Within PBEsol+DMFT, Ta2Mn3Al [No. 65] ((001) plane strained biaxially by +1.2%) is found to have an electronic specific heat coefficient of 34.224 mJ/(mol K²).